Simulation summary

TiNiAs2 (Pnma) / r2SCAN meta-GGA / n(As 4p) per atom summed over filled states: 3.7 / normalized first moment of the occupied As 4p projected density of states about EF: -3.89 eV
Ti3BiTe (P2_1/m) / r2SCAN meta-GGA / C44: 34.8 GPa / C55: 26.1 GPa / C66: 54.2 GPa / C15: 23.2 GPa / C25: 11.9 GPa / C35: 19.4 GPa
CoPd2 (Immm), (001) surface, 12.1 Å film / PET-OMat-S (machine-learned potential) / surface energy σ: 1.67 J/m²
SiAs4Se8 (F-43m) / r2SCAN and r2SCAN+rVV10 (remark: signs depend on the cell's orientation) / ionic Pockels tensor component r41^ion: 1.05 pm/V
C22H28N2O6 (P-1) / r2SCAN+rVV10 / n(N 2p) per atom summed over filled states: 3.9 / band center ε_2p − E_VBM of occupied N states: -7.52 eV
Zn2InPN4 (Pmn21), holes / r2SCAN with spin–orbit coupling / maximum power factor per unit relaxation time (PF/τ) at room temperature: 11 ×10¹⁰ W/(m K² s) / maximum power factor per unit relaxation time (PF/τ) at 600 K: 23 ×10¹⁰ W/(m K² s) / maximum power factor per unit relaxation time (PF/τ) at 900 K: 32 ×10¹⁰ W/(m K² s)
beta-beryllium hydroxide, positive charge carriers (holes) / r2SCAN with spin–orbit coupling / maximum power factor per unit relaxation time (PF/τ) at room temperature: 14 ×10¹⁰ W/(m K² s) / maximum power factor per unit relaxation time (PF/τ) at 600 K: 25 ×10¹⁰ W/(m K² s) / maximum power factor per unit relaxation time (PF/τ) at 900 K: 28 ×10¹⁰ W/(m K² s)
AlCrCl6 (C2) / r2SCAN+U+rVV10 / electron band mass: 7.60 mₑ
BaSrRu2O6 (P63/mmc), at 6 GPa / DFT (PBEsol) / computed band gap: 0.00 eV
Hf4CuC3 (P6_3/mmc) / r2SCAN meta-GGA / ε2 at 0.5 eV excluding the intraband (Drude) term: 42 / ε2 at 0.75 eV excluding the intraband (Drude) term: 35 / ε2 at 1 eV excluding the intraband (Drude) term: 25 / ε2 at 1.25 eV excluding the intraband (Drude) term: 31 / ε2 at 1.5 eV excluding the intraband (Drude) term: 27 / ε2 at 2 eV excluding the intraband (Drude) term: 16
Sc2Pd2Si3 (Cmcm) / r2SCAN meta-GGA / plasma frequency: 2.61 eV / root-mean-square Fermi velocity: 3.03 ×10⁵ m/s / ρ0λ product: 25.0 ×10⁻¹⁶ Ω m² / min. plasma freq.: 1.98 eV / largest intraband plasma frequency: 3.32 eV / product of bulk resistivity and mean free path (ρ0λ) along the optimal axis: 16.6 ×10⁻¹⁶ Ω m²
Ti2RhAu (I4/mmm) / r2SCAN meta-GGA / magnetic moment: 0.00 μB per atom
ZnBe3Se4 (P-43m) / r2SCAN+rVV10 / bulk modulus B: 78 GPa
ScZnInGa (Pmmm) / r2SCAN meta-GGA / unscreened Drude plasma frequency ħω_p: 5.66 eV / minimum unscreened plasma energy over polarizations: 5.41 eV / lowest plasmon energy: 13.32 eV / −ε1/ε2 at 633 nm: 0.28 / solar absorptance of an opaque sample: 35 % / T_vis of a 10 nm film: 13 %
GaPoBr (P21/c), Ga vacancy / r2SCAN+rVV10 with HSE06 band edges / ZPL energy for electron capture by the 0 charge state: 1.12 eV / structural relaxation energy after a defect of charge 0 captures an electron: 0.25 eV / mean energy of the phonons coupled to electron capture by a center of charge 0: 19 meV / lower-bound Huang-Rhys factor for capture of an electron by the defect with charge 0: 13.0 / classical CC-diagram barrier to nonradiative electron trapping by a defect of charge 0: 0.77 eV / Eem (radiative e⁻ capture, initial charge 0): 0.87 eV
CaCu4Ge2 (R-3m) / r2SCAN meta-GGA / spectral width of the indefinite-permittivity range: 0.16 eV / ⟨ε2^inter⟩ (800–2500 nm): 27
gamma-CuTi-type ZrAg / r2SCAN meta-GGA / spectral width of the indefinite-permittivity range: 0.00 eV / ⟨ε2^inter⟩ (800–2500 nm): 35
Sn4Ge7Pb (P3m1) / GFN1-xTB (tight binding) / lowest ω_opt(Γ) (< 0 if imaginary): 20.78 cm^-1
LaRhSi (Pnma) / r2SCAN meta-GGA / worst-axis resistivity scaling figure of merit ρ0 × λ: 77.8 ×10⁻¹⁶ Ω m²
Fr3P2Cl9 (P-3m1) / r2SCAN meta-GGA / bandgap (r2SCAN, SOC not included): 2.29 eV
wolframite indium tantalate (P2/c), Sn atom occupying an In lattice site (Sn_In) / HSE06 hybrid DFT / (+/-) thermodynamic transition level above the valence band edge: 4.26 eV / (+/-) thermodynamic transition level below the conduction band edge: 1.04 eV
NiNF (P-3m1) / r2SCAN+rVV10 / local magnetic moment on Ni: 1.21 μ_B / local magnetic moment on N: -0.12 μ_B / local magnetic moment on F: 0.09 μ_B
Cu2HgSnTe2S2 (C2) / HSE06+D3 / computed direct band gap: 0.74 eV / computed E_gap with SO coupling: 0.64 eV / crystallographic density Dx: 6.50 g/cm3 / energy relative to the most stable decomposition products: 32 meV atom⁻¹
Ag2MgSiTe4 (I-4) / HSE06 hybrid DFT / computed band gap: 1.78 eV